Computed values

At the hybrid DFT (HSE06) level, IrCo₂GeSi₂ (P4mm, No. 99) shows a unit cell volume (Z = 1) of 70.15 Å³.

At the DFT (LDA) level, BaTiAs2O8 (P-3) shows a unit cell volume of 164.3 Å³, a number of formula units Z of 1 and a volume per atom of 13.70 Å³.

At the PBE+D4 level, hcp Cd (P63/mmc) shows a unit cell volume of 42.64 Å³ and a number of atoms in the cell of 2.

At the DFT (PBEsol) level, HfZr₂NbO₈ (I4̄, No. 82) shows a unit cell volume (Z = 2) of 261.5 Å³.

At the RPBE level, Pb₃Cd₃SeS₂Te₃ (Cm, No. 8) shows a unit cell volume (24 atoms) of 710.9 Å³.

At the r²SCAN+U level, TlSrNpBr6 (P-31c) shows a unit cell volume (Z = 2) of 723.1 Å³ and a volume per atom of 40.17 Å³.

According to DFT (r2SCAN), Y₃Se (C2/m, No. 12) has a unit cell volume (8 atoms) of 240.0 Å³.

According to SCAN, matlockite-type BaFCl (P4/nmm) has a unit cell volume (6 atoms) of 138.9 Å³.

At the MACE-MPA-0+D3(BJ) (machine-learned potential) level, SnSiO₄ (P4̄2₁m, No. 113) shows a unit cell volume (12 atoms) of 120.0 Å³ and a volume per atom of 9.999 Å³.

According to DFT (r2SCAN), LiAsSe2 (C2/m) has a unit cell volume (16 atoms) of 358.1 Å³.

According to DFT (r2SCAN), Y₂PaNH₄ (R3m, No. 160) has a unit cell volume (hexagonal axes) of 297.4 Å³, a number of atoms in the cell of 24 and a volume per atom of 12.39 Å³.

According to rev-vdW-DF2, HfS₂ (P6₃/mmc, No. 194) has a unit cell volume (Z = 2) of 131.3 Å³.